{"compound": "antifluorite magnesium germanide", "system": "B_Ge defect", "method": "r2SCAN with HSE06 band edges", "transition level above valence band (0/-1) [eV]": 0.02, "transition level below conduction band (0/-1) [eV]": 0.49}
{"compound": "α-quartz SiO2", "space_group": "P3221", "system": "Al on Si's site next to Mg on Si's site", "method": "HSE", "transition level above valence band (-1/-2) [eV]": 3.36, "transition level below conduction band (-1/-2) [eV]": 4.42}
{"compound": "luzonite-type As4GaIn3", "space_group": "P-43m, #215", "system": "C_As defect", "method": "HSE", "transition level above valence band (0/-1) [eV]": 0.03, "transition level below conduction band (0/-1) [eV]": 0.55}
{"compound": "Mg2Cd3Se5", "space_group": "I-4m2", "system": "Cd vacancy, site 4e at 0 0 0.2", "method": "HSE", "remark": "further charges may be stable", "transition level above valence band (+2/0) [eV]": 0.78, "transition level below conduction band (+2/0) [eV]": 1.47, "transition level above valence band (0/-2) [eV]": 1.04, "transition level below conduction band (0/-2) [eV]": 1.22}
{"compound": "S5Sc4Se", "space_group": "C2/m, #12", "system": "F_Se defect", "method": "DD-RSH-CAM", "transition level above valence band (+1/0) [eV]": 1.26, "transition level below conduction band (+1/0) [eV]": 0.02}
{"compound": "Cu2MgGeTe4", "space_group": "I-42m", "system": "Cr on Mg's site", "method": "r2SCAN+rVV10 with HSE06 band edges", "remark": "further charges may be stable", "transition level above valence band (0/-1) [eV]": 0.71, "transition level below conduction band (0/-1) [eV]": 0.17}
{"compound": "anorpiment (diarsenic trisulfide)", "space_group": "P-1, #2", "system": "Cl_S defect, atomic position 2i: 0.31, 0.78, 0.62", "method": "r2SCAN+rVV10 with HSE06 band edges", "transition level above valence band (+1/0) [eV]": 1.11, "transition level below conduction band (+1/0) [eV]": 1.53, "transition level above valence band (0/-1) [eV]": 1.44, "transition level below conduction band (0/-1) [eV]": 1.20}
{"compound": "InGaZnO4", "space_group": "P2/m", "system": "Si on Ga's site next to a vacancy of In, an ordered alloy", "method": "HSE", "remark": "Si_Ga–v_In(+2) can rearrange into a lower defect; the host may rearrange around Si_Ga–v_In(+2); a lower state of Si_Ga–v_In(+2) may be missing; Si_Ga–v_In(+1) can rearrange into a lower defect; the host may rearrange around Si_Ga–v_In(+1); Si_Ga–v_In can rearrange into a lower defect", "transition level above valence band (+2/+1) [eV]": 0.48, "transition level below conduction band (+2/+1) [eV]": 2.50}
{"compound": "KNdS2", "space_group": "R-3m, #166", "system": "K_Nd defect", "method": "DD-RSH-CAM", "remark": "4f levels left out", "transition level above valence band (0/-2) [eV]": 1.15, "transition level below conduction band (0/-2) [eV]": 2.71}
{"compound": "Sb2S3", "space_group": "C2/m", "system": "interstitial Sb", "method": "r2SCAN+rVV10 with HSE06 band edges", "remark": "further charges may be stable", "transition level above valence band (+3/+1) [eV]": 1.01, "transition level below conduction band (+3/+1) [eV]": 0.76}
{"compound": "β-gallia", "space_group": "C2/m, #12", "system": "Al_Ga–O_i pair", "method": "PBE0", "remark": "the host may rearrange around Al_Ga–O_i(+2)", "transition level above valence band (+2/+1) [eV]": 0.72}
{"compound": "cubic gallium(III) arsenide", "system": "As_Ga–Zn_Ga pair", "method": "HSE", "transition level above valence band (+1/0) [eV]": 0.76, "transition level below conduction band (+1/0) [eV]": 0.59, "transition level above valence band (0/-1) [eV]": 1.11, "transition level below conduction band (0/-1) [eV]": 0.23}
{"compound": "AlGaSb2", "space_group": "P-4m2, #115", "system": "C_Sb defect", "method": "r2SCAN+rVV10 with HSE06 band edges", "transition level above valence band (0/-1) [eV]": 0.02, "transition level below conduction band (0/-1) [eV]": 1.08}
{"compound": "NaLuS2 (sodium lutetium sulfide)", "space_group": "R-3m, #166", "system": "H_i defect", "method": "HSE", "transition level above valence band (+1/-1) [eV]": 2.12, "transition level below conduction band (+1/-1) [eV]": 1.15}
{"compound": "zinc-blende CdS", "space_group": "F-43m", "system": "interstitial W", "method": "HSE", "remark": "further charges may be stable", "transition level above valence band (+4/+3) [eV]": 0.92, "transition level below conduction band (+4/+3) [eV]": 1.19, "transition level above valence band (+2/+1) [eV]": 1.70, "transition level below conduction band (+2/+1) [eV]": 0.40}
{"compound": "Ca5S6Sr", "space_group": "C2/m, #12", "system": "N_S defect, Wyckoff position 8j (0.24, 0.33, 0.75)", "method": "r2SCAN with HSE06 band edges", "transition level above valence band (+2/0) [eV]": 0.74, "transition level below conduction band (+2/0) [eV]": 2.69, "transition level above valence band (0/-1) [eV]": 1.44, "transition level below conduction band (0/-1) [eV]": 1.99}
{"compound": "InNbO4 (indium niobate)", "space_group": "C2/m, #12", "system": "Ni_Nb defect", "method": "HSE", "transition level above valence band (+3/+2) [eV]": 0.07, "transition level below conduction band (+3/+2) [eV]": 4.98, "transition level above valence band (+2/+1) [eV]": 1.07, "transition level below conduction band (+2/+1) [eV]": 3.99, "transition level above valence band (+1/-1) [eV]": 1.73, "transition level below conduction band (+1/-1) [eV]": 3.32}
{"compound": "Nb2O9Sr4", "space_group": "P63/m, #176", "system": "Cl_O defect, atomic position 12i: 0.08, 0.35, 0.6", "method": "r2SCAN with HSE06 band edges", "transition level above valence band (+1/0) [eV]": 3.90, "transition level above valence band (0/-1) [eV]": 4.30}
{"compound": "MgO4Zn3", "space_group": "Pmn21, #31", "system": "Al_Zn defect, at (0, 0.83, 0.5), Wyckoff 2a", "method": "HSE", "transition level above valence band (+1/0) [eV]": 3.15, "transition level below conduction band (+1/0) [eV]": 0.06}
{"compound": "K2NiF4-type rubidium tetrachlorocadmate", "system": "Cd_Rb defect", "method": "HSE", "transition level above valence band (+1/-1) [eV]": 3.55, "transition level below conduction band (+1/-1) [eV]": 1.03}
{"compound": "S4Sn3Sr", "space_group": "Pm, #6", "system": "Li_Sr defect", "method": "DD-RSH-CAM", "transition level above valence band (0/-1) [eV]": 0.00, "transition level below conduction band (0/-1) [eV]": 1.03}
{"compound": "Ag2SO3 (silver sulphite)", "space_group": "P21/c, #14", "system": "Cd_Ag defect, at (0.37, 0.11, 0.56) on a 4e lattice site", "method": "r2SCAN with HSE06 band edges", "transition level above valence band (+1/0) [eV]": 2.31, "transition level below conduction band (+1/0) [eV]": 1.20, "transition level above valence band (0/-1) [eV]": 2.36, "transition level below conduction band (0/-1) [eV]": 1.15}
{"compound": "Sr2ZnMoO6", "space_group": "I4/m", "system": "interstitial H", "method": "HSE", "remark": "further charges may be stable", "transition level above valence band (+1/0) [eV]": 3.29, "transition level below conduction band (+1/0) [eV]": 0.35}
{"compound": "In6S7 (hexaindium heptasulfide)", "space_group": "P21/m, #11", "system": "F_S defect, at (0.83, 0.25, 0.97) on a 2e lattice site", "method": "r2SCAN with HSE06 band edges", "transition level above valence band (+1/0) [eV]": 0.80, "transition level below conduction band (+1/0) [eV]": 0.01}